- zircon-type BNbO₄: PBEsol, quasi-harmonic to first order, at constant pressure, with the electrons' part, if any heat capacity at constant pressure at 300 K by PBEsol 91.2 J/(mol K)
- IrLa₃Ni₂Pb₃ (P6̄2m): PBEsol+DMFT electronic heat capacity coefficient γ 12.312 mJ/(mol K²)
- MoCu3 (Pmmn): PBEsol+DMFT electronic heat capacity coefficient γ 12.348 mJ/(mol K²)
- NbSc₆Te₂ (P6̄2m): DFT (r2SCAN) energy above hull 16 meV/atom, cohesive energy 4.51 eV/atom, states at Fermi level 0.86 per eV per atom, unenhanced Sommerfeld coefficient 18.18 mJ/(mol K²), density 4.88 g/cm³, formation energy with spin-orbit coupling -0.599 eV/atom
- CrFe₄Rh (F4̄3m): PBEsol+DMFT electronic heat capacity coefficient γ 128.10 mJ/(mol K²)
- BFeSi (C2/m): PBEsol+DMFT at 600 K with a fixed double counting magnetic ions' share of the states at the poorer edge of the gap by DMFT, taken as 0 if there is no gap or a wide band sets it 0.00 %, electronic heat capacity coefficient by DMFT 13.68 mJ/(mol K²)
- Al₂BaO₈Ti₂ (P3̄): DFT (r2SCAN) vibrational entropy (50 K) 25 J/(mol K), vibrational entropy (100 K) 75 J/(mol K), vibrational entropy (200 K) 174 J/(mol K), vibrational entropy (298 K) 256 J/(mol K), vibrational entropy (600 K) 441 J/(mol K), vibrational entropy (1000 K) 595 J/(mol K)
- Ga₄Ir₅Mo (P4/mmm): DFT (r2SCAN) energy above hull 57 meV/atom, cohesive energy 5.66 eV/atom, states at Fermi level 0.33 per eV per atom, unenhanced Sommerfeld coefficient 7.9 mJ/(mol K²), density 15.81 g/cm³, formation energy with spin-orbit coupling -0.380 eV/atom